1. ScSe (P63/mmc): DFT-PBEsol unit cell volume (Z = 4) 157.2 Å³
2. Ni12Sn3Te (nickel tin telluride) (P4/mmm, tetragonal): DFT (r2SCAN) unit cell volume 201.4 Å³, number of formula units Z 1
3. Sr2CaO3 (strontium calcium oxide) (P-3m1, trigonal): DFT (r2SCAN) unit cell volume 96.68 Å³, number of formula units Z 1, volume per atom 16.11 Å³
4. CaIrRu (Imma): DFT (r2SCAN) cell volume V (Z = 4) 212.0 Å³
5. MgCoSi (magnesium cobalt silicide) (P4/nmm, tetragonal): DFT (r2SCAN) unit-cell volume (6 atoms) 86.70 Å³, volume per atom 14.45 Å³
6. Pt-Ni-Cu compound Pt2NiCu3 (C2/m, monoclinic): DFT-PBEsol unit cell volume 150.5 Å³, number of atoms in the cell 12
7. Li2SrCaAs2 (lithium strontium calcium arsenide) (P-3m1, trigonal): DFT (r2SCAN) volume of the conventional unit cell 132.3 Å³, number of formula units Z 1
8. BaSrCa2P2O (I4mm, tetragonal): DFT-PBEsol unit cell volume 335.7 Å³, number of formula units Z 2
9. Fr2YInI6 (Fm-3m): DFT-PBEsol volume of the unit cell (40 atoms) 1930 Å³, volume per atom 48.26 Å³
10. Nb4SnAuC2 (niobium tin gold carbide) (C2/m, monoclinic): PET-OMat-S (machine-learned potential) volume of the conventional unit cell (Z = 4) 502.7 Å³
11. Ag-Cu-Sn compound AgCu2Sn (F-43m, cubic): rev-vdW-DF2 unit cell volume 269.1 Å³, number of atoms in the cell 16
12. TiVC (titanium vanadium carbide) (Pmn2_1, orthorhombic): PET-OMAD-S (machine-learned potential) volume of the conventional unit cell (6 atoms) 69.39 Å³
13. CoSi2 (Pnnm): GFN1-xTB (tight binding) volume of the unit cell 86.16 Å³, number of formula units Z 2, volume per atom 14.36 Å³
14. Ir-Cu-Al compound Ir4CuAl3 (Pmmm, orthorhombic): SG4 unit cell volume 105.4 Å³, number of atoms in the cell 8
15. RbNaMgO2 (rubidium sodium magnesium oxide) (C2/c, monoclinic): DFT (r2SCAN) cell volume V 316.3 Å³, number of formula units Z 4
16. Ba-Mg-Pt-Sn compound Ba2MgPt4Sn3 (P-4m2, tetragonal): DFT (r2SCAN) conventional cell volume (Z = 1) 239.9 Å³
17. Be3As4Se (P-4m2, tetragonal): DFT (r2SCAN) volume of the conventional unit cell (Z = 1) 147.8 Å³
18. Ag-Au-Sn compound Ag2AuSn4 (C2/m, monoclinic): DFT (r2SCAN) unit cell volume (14 atoms) 328.2 Å³, volume per atom 23.44 Å³
19. zirconium(IV) nitride (Zr3N4) (R-3, rhombohedral): DFT-PBE unit cell volume (hexagonal axes) 763.6 Å³, number of atoms in the cell 42, volume per atom 18.18 Å³
20. ordered Sn0.5Si0.5O2 (P-42_1m, tetragonal): DFT-PBEsol cell volume 118.6 Å³, number of atoms in the cell 12
21. MgLaRhSi2 (I-4m2): MACE-MPA-0 (machine-learned potential) unit cell volume (Z = 2) 189.7 Å³, volume per atom 18.97 Å³
22. Na7Pr16InAlRu7O48 (P-1): DFT (r2SCAN) cell volume 1038 Å³, number of formula units Z 1
23. La-Ni-Pd compound LaNi4Pd (Cmmm, orthorhombic): DFT-PBE unit cell volume 183.4 Å³, number of formula units Z 2
24. Ta2W3Ti2 (R-3m): OFR2 volume of the conventional unit cell (hexagonal axes) 342.4 Å³, number of atoms in the cell 21, volume per atom 16.31 Å³
25. Zr3Se2Te4 (P-3m1, trigonal): optB88-vdW cell volume 267.7 Å³, number of formula units Z 1
26. Hf-Rh-Co-Al compound Hf3RhCo2Al3 (P-62m, hexagonal): DFT (r2SCAN) conventional cell volume 141.7 Å³, number of formula units Z 1, volume per atom 15.75 Å³
27. In2Al3As5 (I-4m2): rVV10 conventional cell volume 525.3 Å³, number of formula units Z 2, volume per atom 26.26 Å³
28. Zr-Au compound ZrAu2 (I4/mmm, tetragonal): DFT (r2SCAN) conventional cell volume 112.5 Å³, number of atoms in the cell 6, volume per atom 18.74 Å³
29. diplatinum silicide (Pt2Si) (P6_3/mmc, hexagonal): DFT (r2SCAN) conventional cell volume 89.90 Å³, number of formula units Z 2, volume per atom 14.98 Å³
30. Ag4SeF2 (I4/mmm, tetragonal): rev-vdW-DF2 volume of the unit cell (Z = 2) 292.2 Å³
31. Y-Ni-Cu compound YNiCu2 (Cmcm, orthorhombic): DFT (r2SCAN) cell volume 247.4 Å³, number of formula units Z 4
32. huebnerite manganese tungstate: DFT-PBEsol volume of the conventional unit cell 134.7 Å³, number of formula units Z 2